cubic WTi [Pm-3m, No. 221]
functional: PET-OMat-S (machine-learned potential)
unit cell volume: 32.10 Å³
number of formula units Z: 1